Q: What does r²SCAN give for Ga3Al2PSb4 in R3m (-1.2% uniaxial strain along [11-20])?
A: The density of states within about 0.2 eV of the Fermi energy is 0.026 states/eV per atom, the E_strain is 1.082 meV/atom and the uniaxial normal stress (compression negative) is -1.054 GPa.

Q: What does HSE06 + SOC give for electrons in the conduction band of MoW3Se8 in P-6m2?
A: The thermopower S with 1e+18 carriers/cm³ at 600 K is -643 μV/K, the thermopower S with 1e+19 carriers/cm³ at 600 K is -446 μV/K, the thermopower S with 1e+20 carriers/cm³ at 600 K is -254 μV/K and the thermopower S with 1e+21 carriers/cm³ at 600 K is -96 μV/K.

Q: What does r2SCAN+rVV10 give for a TaC(100)/orthorhombic BaTiO3(100) junction (remark: this method failed a lab check: work of separation)?
A: The work of interfacial separation is 1.49 J m-2.

Experiment gives LiNbO3 (R3c) an optical gap of 3.78 eV (ferroelectric, direct, optical absorption).
Task: estimate the BLYP result for ferroelectric LiNbO3 in R3c.
Answer: theoretical band gap 3.47 eV

Q: What does r2SCAN + SOC give for YPSe3S in P-1?
A: The number density of carriers of each sign without doping at 900 K is 4.5e+15 per cm³.

Task: estimate the r2SCAN+rVV10 result for Sr2TlNaBr6 in R3.
Answer: average QTAIM atomic volume of Na 10.1 Å3, average QTAIM atomic volume of Tl 33.3 Å3, average QTAIM atomic volume of Sr 19.7 Å3 and average QTAIM atomic volume of Br 44.5 Å3

Task: estimate the BEEF-vdW result for ZnCa2O3 in Immm (with the lattice vectors of Sr2ZnO3).
Answer: lowest zone-center optical phonon frequency (negative if imaginary) -167.3 cm^-1

Task: estimate the r²SCAN result for RuScBa2O6 in Fm-3m (300 K).
Answer: frequency at 50% cumulative lattice thermal conductivity 58 cm^-1 and frequency at 90% cumulative lattice thermal conductivity 226 cm^-1

Task: estimate the r2SCAN+rVV10 result for Ag3K2FrP2 in R-3m.
Answer: theoretical band gap 1.22 eV

Q: What does r²SCAN give for Zn3Au2CuHfSc2 in Amm2?
A: The bulk elastic modulus is 118 GPa.

Task: estimate the HSE06 result for MoTiSr2O6 in C2/m.
Answer: largest sphere-integrated Mo moment magnitude 0.98 Bohr magnetons

Q: What does r2SCAN+U+rVV10 give for K2Mn3I8 in C2/m?
A: The average QTAIM atomic volume of K is 22.5 Å3, the average QTAIM atomic volume of Mn is 13.8 Å3 and the average QTAIM atomic volume of I is 49.0 Å3.

Task: estimate the HSE06 result for V2Br3Cl3 in P1.
Answer: largest sphere-integrated V moment magnitude 1.73 Bohr magnetons

Q: What does r²SCAN give for TiSrSiO5 in C2/c?
A: The dE_g/dP is 28.2 meV/GPa, the theoretical dE_g/d ln V is -3.86 eV, the theoretical hydrostatic deformation potential of the lowest direct gap (dE/d ln V) is -4.44 eV and the bulk modulus under hydrostatic loading is 137 GPa.

Q: What does r2SCAN + SOC give for CdI2-type HfSe2 (remark: The undoped crystal's own electrons and holes change the coefficient by 10 μV/K or more up to 10¹⁸ per cm³ at 600 K and up to 10¹⁹ at 900 K, and the second set's often at heavier doping and lower temperature too. Those values hang on the gap, and on giving electrons and holes the same relaxation time. r2SCAN usually makes a gap too narrow. HSE06 gives these bands a gap of 0.96 eV)?
A: The conductivity-to-relaxation-time ratio (undoped, a direction, 600 K) is 0.029 ×10¹⁸ per Ω m s, the conductivity-to-relaxation-time ratio (undoped, a direction, 900 K) is 0.44 ×10¹⁸ per Ω m s, the conductivity-to-relaxation-time ratio (undoped, c direction, 600 K) is 0.012 ×10¹⁸ per Ω m s and the conductivity-to-relaxation-time ratio (undoped, c direction, 900 K) is 0.17 ×10¹⁸ per Ω m s.

Q: What does r²SCAN give for InFe2O4 in P2/c?
A: The energy above the hull (EAH) is 42 meV/atom, the cohesive energy per atom is 4.94 eV atom⁻¹ and the density is 5.85 g cm⁻³.

In the lab, NbGe2 (P6222) shows a formation enthalpy of -20.8 kcal/mol, or -0.301 eV/atom (298 K).
Q: What does r²SCAN give for NbGe2 in Cmcm?
A: The enthalpy of formation is -0.18 eV atom⁻¹.

Task: estimate the PBEsol result for MnTiAs in P-62m.
Answer: density 7.372 g cm⁻³, mean distance to the closest neighbouring atom 2.437 Å, unit-cell edge length a 6.290 Å, unit-cell parameter c 3.505 Å and ⟨dNN⟩ (Mn site, 12-fold coordination) 2.655 Å

Q: What does r2SCAN+rVV10 give for CrNa2CsS4 in I-42m?
A: The basal-plane hole effective mass is 2.9 m_e.

Q: What does r2SCAN+rVV10 shifted to the HSE06 gap give for CdHgBaBr6 in P312?
A: The refractive index at 589 nm (E ⊥ c) is 2.00 and the refractive index nc at 589 nm is 1.99.

Task: estimate the PBEsol result for MoTiHfC3 in R-3m.
Answer: enthalpy of formation -0.66 eV atom⁻¹

Task: estimate the r²SCAN result for Al2MgTeSe3 in P1 (remark: signs depend on the cell's orientation).
Answer: SHG coefficient d23 -1.39 pm/V, SHG coefficient d22 -0.55 pm/V, SHG coefficient d16 -0.15 pm/V and SHG coefficient d12 -0.03 pm/V

Q: What does r2SCAN+rVV10 give for SnAg2Rb3Cl9 in P-3m1?
A: The resistivity × MFP, worst axis is 725 ×10⁻¹⁶ Ω m².

Task: estimate the PBEsol result for Tc2ZrSc in Fm-3m.
Answer: density 8.23 g cm⁻³, energy relative to competing phases 92 meV/atom and density of states at the Fermi level 0.97 per eV per atom

Q: What does r²SCAN give for AuNa3O2 in P42/mnm?
A: The highest LO frequency of the IR-active modes is 619 cm^-1.

Task: estimate the HSE06 with spin-orbit coupling result for AgBiI4 in Imma.
Answer: ΔEg (smallest vertical gap minus band gap, HSE06 with SOC) 0.00 eV and SOC-induced band gap narrowing (HSE06) 0.67 eV

Q: What does r2SCAN+rVV10 with HSE06 band edges give for R-3m Pt3Te4(0001) on Fd-3m C(111), fit 2 (remark: this method failed a lab check: a barrier's change between two metals on one substrate)?
A: The n-type Schottky barrier height is 3.99 eV and the p-type Schottky barrier height is 1.32 eV.

Q: What does rMS-RPBEl give for CuAl2-type Cr2B?
A: The enthalpy of formation is -0.26 eV atom⁻¹.

Task: estimate the PET-OMat-S (machine-learned potential) result for FeLi2O4 in Cmcm (remark: not the ground state; without LO-TO splitting).
Answer: highest phonon wavenumber at q = 0 (without LO–TO splitting) 845 cm^-1

Q: What does r2SCAN+rVV10 give for Sr2MnSbSe5 in Cmc21?
A: The Fermi-level density of states is 0.36 per eV per atom.

Task: estimate the HSE06 result for Ca10V6O25 in P-6.
Answer: theoretical band gap 3.78 eV

Q: What does r2SCAN+rVV10 give for Bi4AuPd2 in R-3m?
A: The stiffness matrix element C11 is 113 GPa, the stiffness matrix element C12 is 86.5 GPa, the stiffness matrix element C13 is 74.5 GPa, the stiffness matrix element C33 is 113 GPa, the stiffness matrix element C44 is 27.5 GPa and the stiffness matrix element C14 is -7.8 GPa.